Calculated properties

GLLB-SC gives BaS (Pm-3m) an average electron effective mass of 0.40 m_0. r²SCAN gives MnCu₂Al₃ (P4/mmm) a reflectivity (450 nm) of 61 %, a reflectivity (550 nm) of 61 %, a reflectivity (633 nm) of 61 % and a reflectivity (650 nm) of 61 %. HSE gives C (Fd-3m) a calculated band gap of 5.33 eV. In the lab, it shows a band gap of 5.47 eV (diamond, undoped). r²SCAN gives MoTiSe₄ (Cmmm) an enthalpy of formation of -0.70 eV per atom. r2SCAN with HSE06 band edges predicts that the point defect Li_Mg in norsethite BaMg(CO₃)₂ (R-3c) (in the growth limit that most favours this defect) (remark: further charges may be stable) has an E_f(q = 0, EF = E_VBM) of 1.12 eV and an E_f(q = -1, EF = E_VBM) of 2.44 eV. GGA-PBEsol gives CuGaSe₂ (P3m1) (in the unit cell of CuInSe₂) (remark: doubtful) an average Fermi velocity of 2.437 10⁵ m/s. r2SCAN+U+rVV10 predicts that Na₂SrMnCl₆ (R3) has a calculated band gap of 4.95 eV. r2SCAN and r2SCAN+rVV10 predicts that Tl₂HgSnSe₄ (I-42m) has a largest linear electro-optic coefficient of 1.09 pm/V, a maximum n³r of 28.5 pm/V and a max. EO figure of merit n³r/εr (εr parallel to the field) of 0.96 pm/V. r²SCAN predicts that Pd₆Cu₂Si (P4₂/mnm) has a mean imaginary part of the interband dielectric function from 800 to 2500 nm of 49. HSE predicts that BiMg2TaO6 (R3) has a calculated band gap of 3.64 eV. GGA-PBEsol gives ordered Hf₀.₅Zr₂.₅C₂ (C2/m) (remark: without LO-TO splitting) a highest-frequency Γ mode without LO–TO splitting of 611 1/cm. GGA-PBEsol predicts that Eu₂Zn₇Al (P-4m2) (+2% strain along the [110] axis, no transverse cell relaxation) has a magnetization M of 1.38 μB per atom. r²SCAN predicts that Er₂O₂(CN₂) (P-3m1) (temperature: 600 K) has a phonon thermal conductivity in the a direction inside one 100 nm grain of 3.8 W/(m·K), a phonon thermal conductivity in the b direction inside one 100 nm grain of 3.8 W/(m·K) and a lattice thermal conductivity along the c axis within a single 100 nm grain of 2.5 W/(m·K). r2SCAN+rVV10 shifted to the HSE06 gap predicts that C₅H₇N₃OS₂ (P-1) has an index of refraction at 33° to the b-axis for a wavelength of 589 nm of 1.60, an index of refraction at 57° to the b-axis for a wavelength of 589 nm of 2.00 and a refractive index at 589 nm at 36° to the c axis of 2.11. r2SCAN with HSE06 band edges gives ScPt₃/AlGaAs₂(001) (remark: this method failed its lab check) an electron barrier height of 0.47 eV and a hole barrier height of 1.27 eV. DFT-LDA predicts that SnPbSi₂Se₆ (P312) has a lowest ω_opt(Γ) (< 0 if imaginary) of 30.61 1/cm. r2SCAN+rVV10 gives K₂PbHgI₆ (P1) a V/N of 43.9 Å³ per atom. r²SCAN predicts that a neutral Se-on-S antisite (site 2 of 5) in a sheet of Hf2SnS5Se (27-atom cell) (remark: doubtful) has an E_vac − E_CBM of 5.44 eV. r²SCAN predicts that a (21-31)-oriented surface of W₆Mo (R-3) has a workfunction of 4.79 eV. r²SCAN predicts that Cu4InGe (F-43m) has a real part of the dielectric function at 633 nm of -18 and an absorptive part ε2 of the complex permittivity for 633 nm light of 24. r²SCAN predicts that TiIrGa (P-62m) has a bulk resistivity times mean free path along the axis where the product is largest of 115 ×10⁻¹⁶ Ω m². r²SCAN gives Sr₂Ni₃GaGe₄ (P-4m2) a bulk modulus B of 90 GPa. r²SCAN predicts that LaMgPd₂P₂ (P-3m1) has a SC transition temperature (mu star = 0.10) of 2.8 K and a SC transition temperature (mu star = 0.16) of 1.4 K. r²SCAN predicts that Y2Pd3PtAl2 (P3m1) has a position of the reflectivity dip of 490 nm and a reflectance R(λ_dip) of 33 %.